First-principles data

| Formula | Symmetry | System | Method | Remark | Result |
|---|---|---|---|---|---|
| MgYGaGe2 | P3m1 | - | r2SCAN | - | density of states N(E) averaged over approximately EF ± 0.2 eV 0.130 states/eV per atom; Drude ħω_p (rms average over x, y and z) 1.726 eV; in-plane Drude plasma frequency 1.810 eV; product of resistivity and electron mean free path, averaged over directions 76.52 10⁻¹⁶ Ω m²; resistivity–mean free path product in the basal plane 68.82 10⁻¹⁶ Ω m²; ρλ product along [001] 98.58 10⁻¹⁶ Ω m² |
| Bi2Ca4O | #139 | shear strain of +3% between the [100] and [001] directions | r2SCAN | without LO-TO splitting | highest phonon wavenumber at q = 0 (without LO–TO splitting) 316 cm-1 |
| GdBCO (Ba2Cu3GdO7) | - | 155Gd Mössbauer spectrum | r2SCAN | - | δ(Gd) relative to the SmPd3 source 0.54 mm/s; Gd quadrupole interaction eQV_zz -2.85 mm/s; Vzz(Gd) -6.48 ×10²¹ V/m²; ηQ(Gd) 0.51 |
| AgF3Ni | #63 | 300 K | r2SCAN+U | - | lattice thermal conductivity κL of an individual 100 nm crystallite along the a axis 3.6 W/mK; lattice thermal conductivity along the b axis within a single 100 nm grain 1.2 W/mK; intragranular κ_lat along the c axis (grain size 100 nm) 3.0 W/mK |
| RbAcS2 | P63/mmc | - | r2SCAN+D4 | - | wavenumber of the lowest-lying optical phonon at the Brillouin zone centre (negative if imaginary) 30.24 cm-1; ε∞ (isotropic average) 4.058; direction-averaged n(0) 2.014; Δn (ne − no) -0.186 |
| AuCsTe | #51 | - | r2SCAN+rVV10 | - | b-axis hole effective mass 0.59 m_0; hole effective mass along a 0.84 m_0; hole effective mass along c 0.94 m_0 |
| YAgSi | P63mc | - | PET-OMAD-S (machine-learned potential) | - | GH 52.43 GPa; Young's modulus E in the Hill approximation 131.9 GPa; elastic stiffness constant C11 175.4 GPa; elastic stiffness constant C12 72.94 GPa; elastic stiffness constant C13 59.07 GPa; elastic stiffness constant C33 110.5 GPa |
| MnInHfS3 | Cmcm | - | r2SCAN | - | orbital-resolved DOS at EF for Mn 3d (eV⁻¹ per Mn atom) 0.54; orbital-resolved DOS at EF for In 5s (eV⁻¹ per In atom) 0.029; orbital-resolved DOS at EF for In 5p (eV⁻¹ per In atom) 0.26; orbital-resolved DOS at EF for Hf 5d (eV⁻¹ per Hf atom) 0.64; orbital-resolved DOS at EF for S 3p (eV⁻¹ per S atom) 0.055 |
| Ba2LaO6Ru | #148 | (0001)-plane biaxial strain: +1.5% | HSE06 | not the ground state | strain component in the direction normal to (0001) -1.536 % |
| Al3AuCa3Si2 | #189 | - | r2SCAN | - | orbital-resolved DOS at EF for Ca 3d (eV⁻¹ per Ca atom) 0.078; orbital-resolved DOS at EF for Au 5d (eV⁻¹ per Au atom) 0.073; orbital-resolved DOS at EF for Al 3p (eV⁻¹ per Al atom) 0.11; orbital-resolved DOS at EF for Si 3p (eV⁻¹ per Si atom) 0.088 |
| As2Cu2LaSr | #164 | Ba-for-Sr substitution (Ba_Sr), site fraction 1/4 | BLYP | - | density of states N(E) averaged over approximately EF ± 0.4 eV 0.365 states/eV per atom |
| amorphous SiO2–HfO2 dielectric stack incorporating a layer of Ge–Ba–O with cation fractions of 75% Ge and 25% Ba | - | - | r2SCAN | a learned potential made the glass | Vt shift -0.513 V; change in thickness on adding the layer 2.77 Å; excess energy per cation over the crystalline oxide -0.357 eV |
| AlOSc3 | #221 | (110) facet, ScAlO-terminated, with 2 Sc beneath | r2SCAN | - | work function φ 3.2 eV |
| AsGa2N | #160 | under an applied pressure of 3 GPa | SCAN | - | volume 16 Å^3/atom |
| SSe6Ta2TeW2 | #8 | - | r2SCAN+rVV10 | - | density of states N(E) averaged over approximately EF ± 0.4 eV 0.433 states/eV per atom |
| Ti4Mo2C3S3 | C2/c | - | r2SCAN | - | Vzz(Mo) 3.48 ×10²¹ V/m²; ηQ(Mo) 0.12; unsigned quadrupole coupling constant (QCC) of Mo 1.85 MHz; highest nuclear quadrupole resonance frequency of molybdenum 0.554 MHz |